Simulation summary

trigonal Mn₃B₇O₁₃F boracite, absolute temperature 300 K
functional: r2SCAN+U
frequency ω at which the normalized cumulative κL reaches 50%: 78 cm^-1
frequency ω at which the normalized cumulative κL reaches 90%: 210 cm^-1

monoclinic Sn₅MgTe₆ (#12), absolute temperature 300 K
functional: r2SCAN+rVV10
frequency ω at which the normalized cumulative κL reaches 50%: 34 cm^-1
frequency ω at which the normalized cumulative κL reaches 90%: 82 cm^-1

tetragonal CuNaO (#139), absolute temperature 300 K
functional: r2SCAN meta-GGA
frequency ω at which the normalized cumulative κL reaches 50%: 57 cm^-1
frequency ω at which the normalized cumulative κL reaches 90%: 160 cm^-1

Nb2PS10 (P21212), at 300 K
functional: r2SCAN+rVV10
frequency ω at which the normalized cumulative κL reaches 50%: 26 cm^-1
frequency ω at which the normalized cumulative κL reaches 90%: 100 cm^-1

orthorhombic SnGaZnSb₃ (#44), absolute temperature 300 K
functional: r2SCAN+rVV10
frequency ω at which the normalized cumulative κL reaches 50%: 37 cm^-1
frequency ω at which the normalized cumulative κL reaches 90%: 74 cm^-1

monoclinic AlGaS₃ (#9), absolute temperature 300 K
functional: r2SCAN meta-GGA
frequency ω at which the normalized cumulative κL reaches 50%: 48 cm^-1
frequency ω at which the normalized cumulative κL reaches 90%: 104 cm^-1

monoclinic ZnMg₅O₆ (#12), absolute temperature 300 K
functional: r2SCAN meta-GGA
frequency ω at which the normalized cumulative κL reaches 50%: 92 cm^-1
frequency ω at which the normalized cumulative κL reaches 90%: 379 cm^-1

L10 MnGa (P4/mmm), at 600 K
functional: r2SCAN meta-GGA
frequency ω at which the normalized cumulative κL reaches 50%: 128 cm^-1
frequency ω at which the normalized cumulative κL reaches 90%: 192 cm^-1

trigonal PtPdTeO₆ (#163), absolute temperature 300 K
functional: r2SCAN meta-GGA
frequency ω at which the normalized cumulative κL reaches 50%: 66 cm^-1
frequency ω at which the normalized cumulative κL reaches 90%: 146 cm^-1

trigonal Pt₂TlS₃ (#164), absolute temperature 600 K
functional: r2SCAN meta-GGA
frequency ω at which the normalized cumulative κL reaches 50%: 51 cm^-1
frequency ω at which the normalized cumulative κL reaches 90%: 167 cm^-1

trigonal Al₂Mg₂Te₂Se₃ (#164), absolute temperature 300 K
functional: r2SCAN+rVV10
frequency ω at which the normalized cumulative κL reaches 50%: 56 cm^-1
frequency ω at which the normalized cumulative κL reaches 90%: 99 cm^-1

monoclinic PbAs₂O₄ (lead arsenite) (#14), absolute temperature 300 K
functional: r2SCAN meta-GGA
frequency ω at which the normalized cumulative κL reaches 50%: 23 cm^-1
frequency ω at which the normalized cumulative κL reaches 90%: 231 cm^-1

orthorhombic GaFeCaO₄ (#63), absolute temperature 300 K
functional: r2SCAN+U
frequency ω at which the normalized cumulative κL reaches 50%: 89 cm^-1
frequency ω at which the normalized cumulative κL reaches 90%: 221 cm^-1

B20 PtAl (P213), at 300 K
functional: r2SCAN meta-GGA
frequency ω at which the normalized cumulative κL reaches 50%: 68 cm^-1
frequency ω at which the normalized cumulative κL reaches 90%: 104 cm^-1

monoclinic Cu₂CaSr₃O₆ (#8), absolute temperature 600 K
functional: r2SCAN meta-GGA
frequency ω at which the normalized cumulative κL reaches 50%: 72 cm^-1
frequency ω at which the normalized cumulative κL reaches 90%: 203 cm^-1

BaMg3TiN4 (Cm), at 300 K
functional: r2SCAN meta-GGA
frequency ω at which the normalized cumulative κL reaches 50%: 70 cm^-1
frequency ω at which the normalized cumulative κL reaches 90%: 308 cm^-1

Sr3P2 (Ia-3), at 600 K
functional: r2SCAN+rVV10
frequency ω at which the normalized cumulative κL reaches 90%: 75 cm^-1

rhombohedral MoAlIn₂O₆ (#146), absolute temperature 300 K
functional: r2SCAN+U
frequency ω at which the normalized cumulative κL reaches 50%: 68 cm^-1
frequency ω at which the normalized cumulative κL reaches 90%: 122 cm^-1

Rb2WS4 (Pnma), at 300 K
functional: r2SCAN+rVV10
frequency ω at which the normalized cumulative κL reaches 50%: 25 cm^-1
frequency ω at which the normalized cumulative κL reaches 90%: 53 cm^-1

orthorhombic PbAl₂O₄ (lead aluminate) (#40), absolute temperature 600 K
functional: r2SCAN meta-GGA
frequency ω at which the normalized cumulative κL reaches 50%: 187 cm^-1
frequency ω at which the normalized cumulative κL reaches 90%: 592 cm^-1

orthorhombic InOCl (indium oxychloride) (#59), absolute temperature 300 K
functional: r2SCAN+rVV10
frequency ω at which the normalized cumulative κL reaches 50%: 48 cm^-1
frequency ω at which the normalized cumulative κL reaches 90%: 224 cm^-1

trigonal RhSi₂O₁₃P₃ (#150), absolute temperature 600 K
functional: r2SCAN meta-GGA
frequency ω at which the normalized cumulative κL reaches 50%: 44 cm^-1
frequency ω at which the normalized cumulative κL reaches 90%: 295 cm^-1

monoclinic PtFeNa₄O₆ (#5), absolute temperature 600 K
functional: r2SCAN+U
frequency ω at which the normalized cumulative κL reaches 50%: 76 cm^-1
frequency ω at which the normalized cumulative κL reaches 90%: 212 cm^-1

trigonal GaBaGeH (#156), absolute temperature 600 K
functional: r2SCAN meta-GGA
frequency ω at which the normalized cumulative κL reaches 50%: 62 cm^-1
frequency ω at which the normalized cumulative κL reaches 90%: 121 cm^-1